[DFT-r2SCAN] NpCuPO (P4/nmm, tetragonal): calculated density = 9.73 g/cc
[DFT-r2SCAN] Hf2TaC2Te (P6_3/mmc, hexagonal): calculated density = 12.54 g/cc, signed distance to the hull of all other phases (positive above) = 171 meV atom⁻¹, cohesive energy of the solid = 7.16 eV atom⁻¹, total density of states (TDOS) at EF = 0.25 per eV per atom
[r²SCAN+rVV10] melt-quenched amorphous Si0.68Al0.18Ca0.14O1.18N0.39 (remark: a learned potential made the glass): mass density (ρ) = 2.79 g/cc
[DFT-r2SCAN] Pt2NiSi3 (R3m): calculated density = 9.611 g/cc, mean nearest-neighbor separation = 2.365 Å, unit cell dimension a = 3.779 Å, lattice constant c = 22.35 Å, average distance from the Si site to its first coordination shell = 2.694 Å
[r²SCAN+rVV10] SbAs (R-3m): calculated density = 6.26 g/cc, cohesive energy of the solid = 2.92 eV atom⁻¹, total density of states (TDOS) at EF = 0.068 per eV per atom; vs experiment: SbAs (hexagonal, R-3m): density 6 g/cm³ (298 K)
[r²SCAN+rVV10] Cs2BH4 (P2_1/m, monoclinic): calculated density = 2.27 g/cc, signed distance to the hull of all other phases (positive above) = 28 meV atom⁻¹, cohesive energy of the solid = 2.84 eV atom⁻¹, total density of states (TDOS) at EF = 0.17 per eV per atom
[DFT-r2SCAN] RbKZnO2 (I4mm, tetragonal): calculated density = 3.412 g/cc, mean nearest-neighbor separation = 2.139 Å, unit cell dimension a = 4.019 Å, lattice constant c = 13.37 Å, average Zn-site bond length (2 nearest neighbors) = 1.741 Å
[DFT-r2SCAN] PrPd2Si2 (I4/mmm): calculated density = 7.61 g/cc, signed distance to the hull of all other phases (positive above) = -63 meV atom⁻¹, total density of states (TDOS) at EF = 0.43 per eV per atom